According to BLYP, the (10-10) surface of Ti7Ni3 in P63mc (13.5 Å film) (remark: doubtful: it includes the strain energy of another functional's geometry) has a surface energy per unit area of 1.63 J/m^2.